Computed values

Formula	Space group	Case	Functional	Theoretical bandgap [eV]	experiment
LaCoPdP2	P4/nmm	-	DFT-HSE06	0.00	-
LiRhAl2	Fm-3m	-	r2SCAN+rVV10	0.00	-
Ba2Pb	Fm-3m	-	DFT-HSE06	0.36	-
RbBeP	C2/m	-	DFT-HSE06	2.71	-
CdZn3S2Se2	Cmm2	fixed PbZn3S2Se2 cell	HLE17	1.70	-
CaHfGeO5	C2/c	-	DFT-HSE06	5.62	-
ordered Ba0.5Sr0.25Ca0.25	P4mm	-	DFT-r2SCAN	0.00	-
C15H8ClFO2	P-1	-	DFT-HSE06	3.66	-
Sr2Ca2As2O	I4/mmm	-	DFT-r2SCAN	1.48	-
C16H10Fe4O12S4	P-1	-	DFT-HSE06	3.29	-
RbAg2SbS4	P3221	after r2SCAN+rVV10 structural relaxation	CAM-B3LYP	4.38	-
Ba4Ta6O19	I23	-	DFT-HSE06	3.40	-
SrRh2(SeO3)4	P2/m	-	GW (G₀W₀@r2SCAN)	3.18	-
CoCu2	C2/m	fixed IrCu2 cell	DFT (LDA)	0.00	-
K2Na2PoTe	P4mm	1/1 SL	sX-LDA	1.73	-
CaCuAs	P63/mmc	-	DFT-HSE06	0.52	-
Fe4Cd3Ge	P4/mmm	on the lattice of Fe4Al3Ge	PBEsol+DMFT	0.00	-
Pt5Ag7	Pm	-	DFT-r2SCAN	0.00	-
CaFe2O4-type SrIn2O4	-	+2.4% uniaxial strain parallel to [001]	r2SCAN+rVV10	2.59	unstrained SrIn2O4 (tunnel structure, Pnma): band gap 3.6 eV
SrCaSe4	P2/c	-	DFT-HSE06	1.88	-
Zr9O2N4	P-3c1	-	DFT-HSE06	0.00	-
PbHg3SSe3	P3m1	-3% (0001) biaxial strain	DFT-HSE06	0.67	-
RbAu2PSe4	I222	under 1.5 GPa	DFT-HSE06	1.76	-
IrSb3	Im-3	based on the r2SCAN crystal structure	PBE0	1.25	-
ZnPd3Cu2	P-3m1	-	MS-B86bl	0.00	-
(100)-oriented BaLaBi surface	I4/mmm	7.4 Å thick	DFT-HSE06	0.00	-
Gd2O3	P63/mmc	-	DFT-HSE06	4.29	Gd2O3 (cubic, Ia-3): band gap 5.4 eV
Ni2SnSb	P-6m2	-	LAK	0.00	-
Rb3CaSn2Br9	P-3m1	-	r2SCAN+rVV10	2.25	-
GeSi2N4	R-3	-	DFT-r2SCAN	4.33	-
zinc-blende InSb	F-43m	-	PBE+D3	0.00	band gap 0.17 eV (ZnS type, 298 K)
La2Ni3RuSi4	P-4m2	-	DFT-r2SCAN	0.00	-